Task: estimate the HSE06 result for the (10-10) surface of Na3Ba3As2Bi [P-62m] (7.1 Å film).
Answer: calculated bandgap 0.52 eV